Computed values

crystal, space group, case, method, remark, result
hexagonal Hf4AgSnN2, P-6m2, -, DFT (LDA), -, "near-Fermi-level density of states (DOS, window half-width ≈ 0.2 eV) 0.412 states/eV per atom"
orthorhombic YTaN2O(100) surface, Pnma, 5.7 Å film, DFT-r2SCAN, -, valence band maximum below the vacuum level 4.87 eV
tetragonal LiBaN, P42/mmc, -, DFT-r2SCAN, -, volumetric mass density 4.25 g/cm^3; cohesive energy 3.29 eV per atom
melt-quenched amorphous As49Te40Se11, -, -, r²SCAN+rVV10, a learned potential made the glass; its conductivities tend to be high, glass-limit thermal conductivity at 300 K from Cahill's formula 0.27 W m⁻¹ K⁻¹; Cahill minimum lattice thermal conductivity κ_min at high temperature 0.27 W m⁻¹ K⁻¹; compressional wave velocity 2.32 km/s; transverse elastic wave velocity 1.26 km/s
KAgTe, P-6m2, -, DFT-r2SCAN, without LO-TO splitting, highest optical phonon frequency at Γ 139 cm⁻¹
orthorhombic CaCuP3(011) surface, P212121, -, DFT-r2SCAN, -, surface energy σ 0.72 J/m²
LaSnF7, P21/c, -, DFT-r2SCAN, -, formation energy per atom -3.52 eV per atom
monoclinic Cs2PaI4Cl2, C2/m, -, r²SCAN+rVV10, -, electron effective mass m* 8.60 m_e